## Mg2AgPd3Zn2 [Fmmm, no. 69]
PET-OMat-S (machine-learned potential) results
E_form: -0.53 eV atom⁻¹

## Na2Cd2AsP [P-4m2, no. 115]
PET-OMAD-S (machine-learned potential) results
E_form: -0.30 eV atom⁻¹